Calculated properties

Cd2MgSe2Te (space group Immm) by DFT (LDA) => unit cell volume (Z = 2) 272.5 Å³
Ta₂W₃N₅ (space group No. 187) by PET-OMat-S (machine-learned potential) => unit cell volume (10 atoms) 106.3 Å³
Ga₂Al₄As₅P (space group No. 156) by WC => unit cell volume 270.4 Å³, number of atoms in the cell 12
Hf₂NbMn₃ (space group No. 38) by DFT-r2SCAN => unit cell volume 404.9 Å³, number of formula units Z 4
Hf₂O (space group No. 164) by DFT (LDA) => unit cell volume 43.17 Å³, number of atoms in the cell 3
InBi₃Se₂Te₄ (space group No. 44) by DFT-PBEsol => unit cell volume 597.9 Å³, number of atoms in the cell 20, volume per atom 29.89 Å³
Ag₁₂Sn₃Au (space group No. 42) by DFT-HSE06 => unit cell volume 1195 Å³, number of formula units Z 4
nitratine (NaNO₃) (space group No. 167) by CHGNet 0.3.0+D3(BJ) (machine-learned potential) => unit cell volume (hexagonal axes) 373.3 Å³, number of atoms in the cell 30, volume per atom 12.44 Å³
ZrPtGe₄ (space group No. 10) by PET-OMat-S (machine-learned potential) => unit cell volume 113.6 Å³, number of formula units Z 1
Ta₆GeSi₂ (space group No. 189) by PET-OMat-S (machine-learned potential) => unit cell volume (Z = 1) 150.6 Å³
Ti₆CP₂ (space group No. 189) by DFT-r2SCAN => unit cell volume 121.8 Å³, number of atoms in the cell 9, volume per atom 13.53 Å³
HgO₂ (space group No. 12) by rev-vdW-DF2 => unit cell volume (Z = 2) 94.68 Å³
Nb₃VTe₈ (space group No. 187) by r2SCAN+D3(BJ) => unit cell volume 320.9 Å³, number of formula units Z 1
zinc-blende PbTe (space group No. 216) by DFT-r2SCAN => unit cell volume (Z = 4) 386.5 Å³
Mg₂ZnS₃ (space group No. 9) by DFT-PBEsol => unit cell volume 513.8 Å³, number of atoms in the cell 24
Lu₂InGe (space group No. 38) by r2SCAN+SOC => unit cell volume (Z = 2) 188.4 Å³